Simulation summary

With MACE-MPA-0 (machine-learned potential), we obtain for HfTaC2 (P-6m2) an E_form of -0.60 eV atom⁻¹.
Calculations on Y2TiWO8 (I-4) with r2SCANh yield an E_form of -3.33 eV atom⁻¹.
With r2SCAN+rVV10, we obtain for Cs2WCl6 (cesium hexachlorotungstate(IV)) (I4/mmm) an E_form of -1.78 eV atom⁻¹. In the lab, Cs2WCl6 (Fm-3m) shows a formation enthalpy of -1446 kJ/mol (298 K, combustion calorimetry).
Calculations on KWSbO6 (P-1) with DFT (r2SCAN) yield an E_form of -2.02 eV atom⁻¹.